Simulation summary

* iron lead germanide (Fe3PbGe2) (space group P6/mmm): LDA (VWN) (remark: another spin order may be lower) total magnetic moment per formula unit 3.27 μB